1. WSe2, Si migration by the interstitial mechanism, bulk 2H, charge +2: RPA+ on HSE06's orbitals (remark: The program warned of gap_may_close; this method missed its lab check) migration energy barrier E$_m$ within the (0 0 1) plane 1.14 eV
2. ordered crystalline InGaZnO$_4$ [P2/m], Br interstitial migration, +1 charge state: r²SCAN E$_{mig}$ along [0 1 0] 1.26 eV, upper bound on the migration barrier in the (0 0 1) plane 1.48 eV, upper bound on the 3D migration barrier 2.96 eV
3. plattnerite (PbO$_2$), O diffusion via vacancies, path: the easiest: r2SCAN on a learned potential's paths barrier height for migration 0.85 eV
4. CaZrGeO$_5$ [P-1], Ca diffusion via vacancies, ion charge: 2, path: the easiest: HSE06 on a learned potential's paths barrier height for migration 2.12 eV
5. corundum Al$_2$O$_3$ [R-3c], v$_{O}$-mediated Cl$_{O}$ diffusion, +1 charge state: r²SCAN (remark: At the highest saddle the closed shell isn't the lowest electronic state) 2D migration barrier in the (0 0 1) plane 4.98 eV, peak energy of the highest guest-atom jump 4.73 eV, upper bound on the 3D migration barrier 5.16 eV
6. AlN, Sn migration by the vacancy mechanism, wurtzite, on Al's site, paired with a vacancy of Al, charge -2: HSE (remark: this method missed its lab check) migration energy barrier E$_m$ within the (0 0 1) plane 2.73 eV
7. rhombohedral LiTaO$_3$ [R3c], Sb interstitial migration, +3 charge state: HSE 2D migration barrier in the (0 0 1) plane 4.39 eV
8. wurtzite ZnO, S interstitial migration, +2 charge state: HSE (remark: In earlier runs, with structures that HSE06 relaxed itself, its barrier was 1.14 eV, so r2SCAN's may not suit this or the later methods; this method missed its lab check) migration energy barrier E$_m$ within the (0 0 1) plane 1.30 eV